Simulation summary

## MgMnF4 (space group No. 14)
r2SCAN+U shifted to the HSE06 gap results
long-wavelength index of refraction: 1.44
electronic contribution to the dielectric constant: 2.08
RI at 589 nm: 1.45
long-wavelength refractive-index anisotropy: 0.020
Δn(589 nm): 0.021
V_d: 88
experimental value: MgMnF4 (phase not stated): refractive index = 1.42 (at 589 nm, middle principal value)

## Ba3DyInS6 (space group No. 167)
r2SCAN+rVV10 shifted to the HSE06 gap results
long-wavelength index of refraction: 2.33
electronic contribution to the dielectric constant: 5.41
RI at 589 nm: 2.44
long-wavelength refractive-index anisotropy: 0.084
Δn(589 nm): 0.111
V_d: 15

## Li4PdHfO6 (space group No. 5)
r2SCAN shifted to the HSE06 gap results
long-wavelength index of refraction: 2.17
electronic contribution to the dielectric constant: 4.71
RI at 589 nm: 2.27
long-wavelength refractive-index anisotropy: 0.111
Δn(589 nm): 0.134
V_d: 16

## Ba3Al3P5 (space group No. 167)
r2SCAN+rVV10 shifted to the HSE06 gap results
long-wavelength index of refraction: 2.73
electronic contribution to the dielectric constant: 7.47
RI at 589 nm: 3.11
long-wavelength refractive-index anisotropy: 0.014
Δn(589 nm): 0.048
threshold energy for direct absorption of 1 per micrometer: 2.26 eV

## C7H3N2O6Rb (space group No. 15)
r2SCAN+rVV10 shifted to the HSE06 gap results
long-wavelength index of refraction: 1.75
electronic contribution to the dielectric constant: 3.07
RI at 589 nm: 1.80
long-wavelength refractive-index anisotropy: 0.424
Δn(589 nm): 0.477
V_d: 20

## Rb3La2PuSe6 (space group No. 12)
r2SCAN+rVV10 shifted to the HSE06 gap results
long-wavelength index of refraction: 2.11
electronic contribution to the dielectric constant: 4.43
RI at 589 nm: 2.18
long-wavelength refractive-index anisotropy: 0.121
Δn(589 nm): 0.148
threshold energy for direct absorption of 1 per micrometer: 3.07 eV

## Cd2Cl3F (space group C2/m)
r2SCAN+rVV10 shifted to the HSE06 gap results
long-wavelength index of refraction: 1.74
electronic contribution to the dielectric constant: 3.02
RI at 589 nm: 1.77
long-wavelength refractive-index anisotropy: 0.028
Δn(589 nm): 0.030
V_d: 40

## Rb2ReF7 (space group No. 15)
r2SCAN shifted to the HSE06 gap results
long-wavelength index of refraction: 1.53
electronic contribution to the dielectric constant: 2.35
RI at 589 nm: 1.55
long-wavelength refractive-index anisotropy: 0.034
Δn(589 nm): 0.036
V_d: 62

## La2CoF8 (space group C2/m)
r2SCAN+U shifted to the HSE06 gap results
long-wavelength index of refraction: 1.54
electronic contribution to the dielectric constant: 2.38
RI at 589 nm: 1.55
long-wavelength refractive-index anisotropy: 0.039
Δn(589 nm): 0.041
V_d: 75

## alpha-Hg3S2Cl2 (space group I213)
r2SCAN+rVV10 shifted to the HSE06 gap results
long-wavelength index of refraction: 2.26
electronic contribution to the dielectric constant: 5.13
RI at 589 nm: 2.37
V_d: 16
threshold energy for direct absorption of 1 per micrometer: 3.54 eV
calculated excess of the optical onset over the energy gap: 0.39 eV

## KBaMnO4 (space group No. 62)
r2SCAN+U shifted to the HSE06 gap results
long-wavelength index of refraction: 1.89
electronic contribution to the dielectric constant: 3.59
RI at 589 nm: 1.95
long-wavelength refractive-index anisotropy: 0.011
Δn(589 nm): 0.014
V_d: 21

## β-potassium hexafluoroaluminate
r2SCAN shifted to the HSE06 gap results
long-wavelength index of refraction: 1.39
electronic contribution to the dielectric constant: 1.93
RI at 589 nm: 1.39
long-wavelength refractive-index anisotropy: 0.002
Δn(589 nm): 0.002
V_d: 120
experimental value: K3AlF6 (I41/a): refractive index = 1.377 (at 589 nm)